Simulation summary

1. SnPbSi$_2$ (tin lead silicide) (R3m): DFT-r2SCAN (remark: doubtful: the cell and its end members may not have kept one structure) energy of mixing from SnSi3 and SnPb3 in the R3m structure 159.2 meV/atom